- Cs2 F6 Ni1 Tl1 in Fm-3m: RPBE cell volume V 796.9 Å³, number of atoms in the cell 40